DFT results

When Ba5Bi2O2 [C2/m, No. 12] is calculated with r2SCAN+rVV10, the cell volume V (18 atoms) is 615.6 Å³ and the volume per atom is 34.20 Å³.

When LaSc3O6 [R-3, No. 148] is calculated with GGA-PBEsol, the cell volume V (hexagonal axes) is 413.6 Å³ and the number of formula units Z is 3.